Crystal & Space group & Functional & Result \\
\hline
TaNb9 & P4/mmm & DFT-r2SCAN & Bader volume averaged over Ta sites 19.0 Å³; Bader volume averaged over Nb sites 17.9 Å³ \\
NiPd14Te & Amm2 & DFT-r2SCAN & Bader volume averaged over Ni sites 11.4 Å³; Bader volume averaged over Pd sites 15.2 Å³; Bader volume averaged over Te sites 17.5 Å³ \\